Computed values

Calculations on half-Heusler HfIrBi [F-43m] with GGA-PBEsol yield a unit cell volume of 259.6 Å³ and a number of formula units Z of 4.
Calculations on O4PbSr2 [I4/mmm, no. 139] with r²SCAN yield a unit cell volume of 228.3 Å³ and a number of formula units Z of 2.
Calculations on L11 CuPt with r²SCAN yield a unit cell volume (hexagonal axes) of 81.89 Å³ and a number of formula units Z of 3.
With LDA, we obtain for Hg7SSeTe5 [Cm, no. 8] a unit cell volume of 878.7 Å³ and a number of formula units Z of 2.
With GGA-PBE, we obtain for löllingite-type As2Ru a unit cell volume (6 atoms) of 103.0 Å³.
Calculations on InPRh2 [Pmmn, no. 59] with PET-OMAD-S (machine-learned potential) yield a unit cell volume of 128.3 Å³, a number of formula units Z of 2 and a volume per atom of 16.03 Å³.
Calculations on Al4Ba7Sn9 [Fmm2, no. 42] with r²SCAN yield a unit cell volume of 2753 Å³ and a number of formula units Z of 4.
With r²SCAN+rVV10, we obtain for BaS4W [I-4, no. 82] a unit cell volume of 308.8 Å³ and a number of atoms in the cell of 12.
Calculations on Ti5Nb3 [P4/mmm] with r²SCAN yield a unit cell volume of 139.3 Å³, a number of atoms in the cell of 8 and a volume per atom of 17.41 Å³.
With r²SCAN, we obtain for Cu3K3O7Si2 [R32, no. 155] a unit cell volume (hexagonal axes, 45 atoms) of 702.0 Å³ and a volume per atom of 15.60 Å³.
Calculations on BaHgMgSb2 [P3m1, no. 156] with HSE06+D3 yield a unit cell volume of 151.6 Å³, a number of atoms in the cell of 5 and a volume per atom of 30.33 Å³.
Calculations on BiLaO2Te [Cmcm, no. 63] with r²SCAN+D4 yield a unit cell volume of 422.4 Å³ and a number of atoms in the cell of 20.
With r²SCAN, we obtain for HfZrRh2Cu2In2 [P-4m2] a unit cell volume of 133.1 Å³ and a number of formula units Z of 1.
With r²SCAN, we obtain for ZnSiPSb [Cc] a unit cell volume (Z = 4) of 364.3 Å³.
With LDA, we obtain for ordered PbSi0.5Ge1.5 [P3m1, no. 156] a unit cell volume of 162.2 Å³ and a number of atoms in the cell of 6.
Calculations on BiGe2O10Sb3 [P1, no. 1] with r²SCAN yield a unit cell volume (Z = 1) of 235.3 Å³ and a volume per atom of 14.70 Å³.